Al on amorphous SiO2 by r²SCAN with HSE06 band edges (remark: a learned potential made the glass; doubtful) → barrier height ΦBp 5.33 eV
tetragonal RbNaPa2S5 (#140) by r²SCAN+rVV10 → atomic volume 24 Å3/atom
orthorhombic MgCd2Hg2Te5 (#44), +3% (001) biaxial strain by r2SCAN meta-GGA → elastic strain energy 6.987 meV atom⁻¹, mean biaxial stress (tension positive) 1.060 GPa
cubic HfNi4Cu (#216), constrained to the TaNi4Cu lattice by DFT (PBEsol) → electron-phonon resistivity at 300 K 13 μΩ·cm
K2Sc2NpSe6 (C2/m) by r²SCAN+rVV10 shifted to the HSE06 gap → n(589 nm, E ⊥ ab) 2.30, refractive index nb at 589 nm 2.68, na(589 nm) 2.69
WSi2 (101) grown on LaYO3 (001) by r²SCAN+rVV10 (remark: this method failed a lab check: work of separation) → ideal work of separation 1.71 J/m²
monoclinic Rh2SnSb (#11) by r2SCAN meta-GGA → Rh 4d PDOS at EF (states/eV/Rh atom) 0.18, Sn 5s PDOS at EF (states/eV/Sn atom) 0.019, Sn 5p PDOS at EF (states/eV/Sn atom) 0.14, Sb 5s PDOS at EF (states/eV/Sb atom) 0.029, Sb 5p PDOS at EF (states/eV/Sb atom) 0.13
rhombohedral RbPrSe2 (#166) by r²SCAN+rVV10 → average vibrational frequency of the rubidium atoms 80 1/cm, average vibrational frequency of the praseodymium atoms 106 1/cm, average vibrational frequency of the selenium atoms 125 1/cm
tetragonal HfPtCu (#107) by r2SCAN meta-GGA → energy width ΔE of the hyperbolic window 0.00 eV, average interband dielectric loss factor ε″ over the 800–2500 nm band 8.0
tetragonal Sr8Bi4OF2 (#139) by r²SCAN+rVV10 (remark: has imaginary modes) → softest phonon mode frequency (negative if unstable) -67 1/cm, upper limit of the phonon spectrum 401 1/cm, maximum longitudinal phonon frequency at the Gamma point 325 1/cm
monoclinic La4SiSbSe2 (#10) by r²SCAN+rVV10 → Vzz(Si) 0.30 ×10²¹ V/m², ηQ(Si) 0.66, Vzz(Sb) 2.12 ×10²¹ V/m², ηQ(Sb) 0.74, magnitude of the Sb quadrupole coupling constant 27.9 MHz, Sb NQR frequency ν_NQR (highest line) 7.71 MHz
Na6CdCl8 (Fm-3m) by r2SCAN meta-GGA → DOS effective mass md* of the conduction band 0.52 m0, effective conduction band density of states (300 K) 9.4e+18 per cm³, energy of the next conduction band above the lowest one 1.68 eV, hole effective mass mp* 3.8 m0, valence band DOS mass 12 m0, valence band effective density of states Nv at room temperature 1e+21 per cm³
rhombohedral Hf2Fe3As2 (#160) by MACE-MPA-0+D3(BJ) (machine-learned potential) → atomic volume 14 Å3/atom
orthorhombic KBeCrTe3 (#63) by r²SCAN+rVV10 → D(EF) with spin-orbit interaction 0.15 per eV per atom
orthorhombic Sr2ScAlSe5 (#36) by r²SCAN+rVV10 → ⟨q_Bader⟩(Sr) 1.52 e, ⟨q_Bader⟩(Sc) 1.81 e, ⟨q_Bader⟩(Al) 2.22 e, ⟨q_Bader⟩(Se) -1.41 e
orthorhombic LaZn2GaGe (#44) by r2SCAN meta-GGA → intraband plasma frequency 3.49 eV, square root of the mean-square Fermi velocity 6.44 ×10⁵ m/s, product of resistivity and mean free path 27.6 ×10⁻¹⁶ Ω m², ωp,min 2.44 eV, maximum plasma frequency 4.13 eV, resistivity × MFP along the best axis 20.5 ×10⁻¹⁶ Ω m²
tetragonal ordered MgSe0.5S0.5 (#122) by HSE06 hybrid DFT → calculated minimum direct energy gap 3.96 eV, calculated band gap including spin-orbit coupling 3.89 eV
NbCo2Zn (Fm-3m), +2.4% biaxial strain in the (001) plane by r2SCAN meta-GGA → lowest q = 0 optical phonon frequency ν_opt (minus sign if imaginary) 193.3 1/cm
monoclinic CsKSnO3 (#15) by r²SCAN shifted to the HSE06 gap → direct optical absorption onset E_onset at 1 μm⁻¹ 4.09 eV, calculated energy difference ΔE (absorption onset minus band gap) 0.28 eV, direct optical absorption onset E_onset at 10 μm⁻¹ 5.00 eV, α_direct at λ = 589 nm 0.00 per μm, ideal PCE at 0.5 μm absorber thickness (direct transitions only) 0.1 %
tetragonal Nb7Mo (#139) by DFT (PBEsol) → D_calc 9.021 g/cm³, average nearest-neighbor distance ⟨dNN⟩ 2.806 Å, lattice constant a 4.593 Å, cell parameter along the c axis 13.03 Å, mean bond length between the Mo site and its 8 nearest neighbours 2.799 Å
Mn2VSbO6 (P21/c) by HSE06 hybrid DFT → calculated band gap 3.1 eV
tetragonal FeGa3 (#136), S at an interstitial site by r2SCAN meta-GGA → binding energy of an extra sulfur atom to the host lattice -0.59 eV, excess volume of the cell with one added S atom over the pristine cell 16.2 Å^3, change in total magnetic moment of the cell on adding one S atom 0.00 μB
trigonal Ge2As2Te5 (#164) by HSE06 + SOC → thermopower S (undoped, T = 300 K) 17 uV/K, thermopower S (undoped, T = 600 K) -12 uV/K, thermopower S (undoped, T = 900 K) -36 uV/K
rhombohedral Hf6Zn7 (#166) by r2SCAN meta-GGA → Zn–Zn nearest-neighbor distance 2.57 Å, Hf–Hf nearest-neighbor distance 2.72 Å, dNN(Hf–Zn) 2.91 Å